Calculated properties

Task: estimate the r2SCAN result for tetragonal CsOsF8 [P4/nmm, #129].
Answer: volume of the unit cell 314.8 Å³ and number of formula units Z 2

Task: estimate the HSEsol result for sperrylite (platinum diarsenide).
Answer: volume of the unit cell (12 atoms) 209.3 Å³

Q: What does PBEsol give for T′-lanthanum copper oxide?
A: The volume of the unit cell is 196.1 Å³ and the number of formula units Z is 2.

Q: What does r2SCAN give for YThAu2 [Amm2]?
A: The volume of the unit cell (Z = 2) is 201.8 Å³.

Q: What does r2SCAN give for triclinic ZnGa3ON3 [P1, #1]?
A: The volume of the unit cell (32 atoms) is 368.0 Å³.

Q: What does PBEsol give for trigonal SrCa2N2 [P-3m1, #164]?
A: The volume of the unit cell (5 atoms) is 90.33 Å³.

Task: estimate the r2SCAN+rVV10 result for rhombohedral CaNiCu2 [R3m, #160].
Answer: volume of the unit cell (hexagonal axes, Z = 3) 205.9 Å³ and volume per atom 17.16 Å³

Task: estimate the r2SCAN+U result for monoclinic vanadium(IV) oxide [P21/c, #14].
Answer: volume of the unit cell (Z = 4) 132.5 Å³

Q: What does PBEsol give for orthorhombic MnCo2Ni5 [Fmm2, #42]?
A: The volume of the unit cell (Z = 4) is 340.4 Å³.

Task: estimate the r2SCAN result for monoclinic Ca3GaN3 [P21/c, #14].
Answer: volume of the unit cell 408.0 Å³, number of formula units Z 4 and volume per atom 14.57 Å³

Q: What does r2SCAN+D3(BJ) give for triclinic AgAlP2SeS5 [P1, #1]?
A: The volume of the unit cell (10 atoms) is 205.3 Å³.

Task: estimate the PBEsol result for hcp magnesium metal.
Answer: volume of the unit cell 45.01 Å³ and number of atoms in the cell 2

Task: estimate the r2SCAN+rVV10 result for orthorhombic Rb3I2Br [Immm, #71].
Answer: volume of the unit cell 549.4 Å³ and number of formula units Z 2

Q: What does r2SCAN give for rhombohedral Mg2ScN [R-3m, #166]?
A: The volume of the unit cell (hexagonal axes) is 210.9 Å³ and the number of formula units Z is 3.

Q: What does r2SCAN give for cubic sodium niobium oxide [Fd-3m, #227]?
A: The volume of the unit cell is 1127 Å³ and the number of formula units Z is 16.

Q: What does r2SCAN give for Ruddlesden–Popper NaLaTiO4?
A: The volume of the unit cell (14 atoms) is 185.2 Å³.

Q: What does SevenNet-l3i5 (machine-learned potential) give for tetragonal Nb3Cr [P4/mmm, #123]?
A: The volume of the unit cell (4 atoms) is 67.46 Å³.

Task: estimate the PET-MAD-S 1.6 (machine-learned potential) result for epsilon-FeSi [P213].
Answer: volume of the unit cell (Z = 4) 85.68 Å³

Task: estimate the PET-OMAD-S (machine-learned potential) result for monoclinic PtAg5 [Pm, #6].
Answer: volume of the unit cell (Z = 1) 97.70 Å³

Task: estimate the MACE-MPA-0 (machine-learned potential) result for PbCaNb2O6 [P4/mmm].
Answer: volume of the unit cell (Z = 1) 134.8 Å³

Task: estimate the r2SCAN result for monoclinic Zr6Al2GaN3 [C2/m, #12].
Answer: volume of the unit cell (24 atoms) 391.2 Å³ and volume per atom 16.30 Å³

Task: estimate the r2SCAN result for ScGa2 [P21/m].
Answer: volume of the unit cell (6 atoms) 109.9 Å³ and volume per atom 18.32 Å³

Q: What does PBE give for BiI3 [P42212]?
A: The volume of the unit cell (16 atoms) is 675.0 Å³ and the volume per atom is 42.19 Å³.

Task: estimate the GAM result for rhombohedral Al9Ni4Pt2 [R3, #146].
Answer: volume of the unit cell (hexagonal axes, Z = 3) 659.2 Å³